Computed values

Compound; Symmetry; Method; Volume of the unit cell [Å³]; Number of formula units Z; Volume per atom [Å³]
AgGeF₃; Pa3̄; DFT (r2SCAN); 658.0; 8; 16.45